Computed values

compound & symmetry & theory & result \\
\hline
MgPd$_3$ & I4/mmm & MACE-MPA-0 (machine-learned potential) & conventional cell volume 126.8 Å³; number of formula units Z 2 \\
As$_2$In$_5$P$_3$ & Imm2 & PET-OMat-S (machine-learned potential) & conventional cell volume 553.6 Å³; number of formula units Z 2 \\
Ag$_2$HfSe$_4$Tl$_2$ & P4$_2$/mcm & r2SCAN+rVV10 & conventional cell volume (Z = 2) 504.5 Å³ \\
AgCl$_6$CuTl$_2$ & I4/mmm & r2SCAN+U+rVV10 & conventional cell volume (20 atoms) 478.6 Å³ \\